DFT results

- HfTaSi [I4/mmm]: r2SCAN ħω_p 4.38 eV, square root of the mean-square Fermi velocity 5.79 ×10⁵ m/s, ρ$_{0}$ × λ 16.2 ×10⁻¹⁶ Ω m², minimum plasma energy ħω_p 3.73 eV, maximum plasma energy ħω_p 4.67 eV, ρλ product along the best axis 15.0 ×10⁻¹⁶ Ω m²
- barium strontium molybdenum nitride (Ba$_{7}$Sr$_{5}$Mo$_{4}$N$_{16}$) [No. 4]: r2SCAN E$_{hull}$ 0.0 meV atom⁻¹, cohesive energy 4.95 eV atom⁻¹, ρ 5.22 g/cm3
- silver cobalt chromium fluoride (AgCoCrF$_{6}$) [No. 163]: r²SCAN+U n-type DOS effective mass 10 m_0, 300 K effective density of conduction-band states N$_{C}$ 8.3e+20 cm^-3, energy separation to the next conduction band of the same spin 0.00 eV, ΔE from CBM to opposite-spin CBM 0.16 eV, effective mass of a hole (m*$_{h}$) 7.1 m_0, hole DOS mass m$_{dh}$ 6.8 m_0
- double perovskite Ba$_{2}$MgWO$_{6}$, Ba vacancy: r²SCAN with HSE06 band edges (remark: further charges may be stable) number of unpaired spins in charge state +2 0.00, number of unpaired spins in charge state -1 1, number of unpaired spins in charge state -2 0.00
- LiEuPS$_{4}$ [No. 142]: r2SCAN (remark: without LO-TO splitting) highest optical phonon frequency at Γ 583 1/cm
- 4H-SiC [No. 186], Sc dopant on a Si site neighboring a C vacancy: HSE06 (remark: shallow levels aren't counted) highest stable charge state 1 e, q$_{min}$ (most negative stable charge) -2 e
- LaNiPd intermetallic [No. 71]: r2SCAN magnitude of e²qQ/h at the Ni site 4.34 MHz, highest-frequency Ni NQR line 2.18 MHz, zz component of the Pd electric-field-gradient tensor in its principal axis system 7.89 ×10²¹ V/m², asymmetry parameter of the electric field gradient at Pd 0.20, magnitude of e²qQ/h at the Pd site 126 MHz, highest-frequency Pd NQR line 37.5 MHz
- YAgPb [P-62m]: r2SCAN enthalpy of formation -0.50 eV atom⁻¹
- yttrium bismuth oxide (YBiO$_{4}$) [No. 15]: HSE06 ε$_{inf}$ 4.82, RI 2.20, birefringence Δn 0.170, below-bandgap Fresnel reflectance 0.140, electronic dipole polarizability 10.6 Å³ per formula unit
- RuCo$_{5}$ intermetallic [No. 189]: PBEsol enthalpy of formation 0.09 eV atom⁻¹
- LiAlP$_{4}$O$_{12}$ [No. 60]: r2SCAN K/G 1.42, compressional wave velocity 6.26 km/s, sound velocity v$_{T}$ (shear mode) 3.78 km/s, Debye velocity 4.18 km/s, Debye temperature (Θ$_{D}$) 532 K, glass limit of κ$_{lat}$ 1.4 W/mK
- β-Si$_{3}$N$_{4}$ [No. 176], C dopant on a Si site neighboring interstitial H: HSE06 metastable charge-state transition level (+/0) referenced to the VBM 2.96 eV, metastable charge-state transition level (+/0) under the CBM 2.82 eV, metastable charge-state transition level (0/-) referenced to the VBM 2.80 eV, metastable charge-state transition level (0/-) under the CBM 2.97 eV, metastable charge-state transition level (-/2-) referenced to the VBM 4.92 eV, metastable charge-state transition level (-/2-) under the CBM 0.86 eV
- MnMoN2 [Pbcm]: r2SCAN per-axis rms displacement of Mn atoms from equilibrium at 0 K 0.044 Å, per-axis rms displacement of Mo atoms from equilibrium at 0 K 0.027 Å, per-axis rms displacement of N atoms from equilibrium at 0 K 0.050 Å
- NaPtO(SO$_{4}$) [No. 15]: r2SCAN electron effective mass m$_{e}$* along the c direction 0.12 m_0
- tungsten boride (WB) [No. 15]: HSE06 electronic DOS in a window of about ±0.4 eV centered on the Fermi energy 0.302 states/eV per atom
- Ca3Ni7Al2 [R-3m]: r2SCAN modulus of elasticity in shear 50.2 GPa, Young's modulus of elasticity 130 GPa, transverse contraction ratio 0.29, ρ 5.40 g/cm3, modulus of hydrostatic compression 102 GPa, Ranganathan–Ostoja-Starzewski anisotropy index 0.26